When Ca<sub>3</sub>Ag<sub>8</sub>In in R3m is calculated with r²SCAN, the shear modulus μ is 23.0 GPa, the tensile modulus is 61.8 GPa, the negative ratio of transverse to axial strain is 0.34, the calculated density is 7.15 g/cm³, the bulk modulus B is 65.9 GPa and the universal anisotropy factor A<sub>U</sub> is 0.45. When Sc4AgZn5 in P4/mmm is calculated with r²SCAN, the shear modulus μ is 49.6 GPa, the tensile modulus is 125 GPa, the negative ratio of transverse to axial strain is 0.26, the calculated density is 5.73 g/cm³, the bulk modulus B is 85.8 GPa and the universal anisotropy factor A<sub>U</sub> is 1.1. When Ba<sub>2</sub>AgZn<sub>3</sub>Sb<sub>4</sub> in P-4m2 is calculated with r²SCAN+rVV10, the shear modulus μ is 20.1 GPa, the tensile modulus is 53.6 GPa, the negative ratio of transverse to axial strain is 0.34, the calculated density is 6.75 g/cm³, the bulk modulus B is 54.3 GPa and the universal anisotropy factor A<sub>U</sub> is 2.0. When TiGe in Pnma is calculated with r²SCAN, the shear modulus μ is 78 GPa and the tensile modulus is 197 GPa.